Simulation summary

* Ti2Fe2Rh2SiAl (P-4m2): PBEsol (remark: another spin order may be lower) net magnetic moment 0.96 μB/formula unit
* corundum-type Rh₂O₃: r2SCAN net magnetic moment 0.00 μB/formula unit
* 6H-FeBaO₂F: r2SCAN+rVV10 (remark: the magnetic order is undecided) net magnetic moment 1.67 μB/formula unit
* CoGeAs (Pmn21): r2SCAN (remark: the magnetic order is undecided) net magnetic moment 0.25 μB/formula unit
* MnNi2Zn4 (R-3m): WC (remark: another spin order may be lower) net magnetic moment 3.79 μB/formula unit
* Th2Zn17-type Co₁₇Y₂: r2SCAN net magnetic moment 28.73 μB/formula unit
* TlBe₅Hf₃ (#166): r2SCAN+rVV10 net magnetic moment 0.00 μB/formula unit
* MgAlO(PO4) (C2/m): r2SCAN net magnetic moment 0.00 μB/formula unit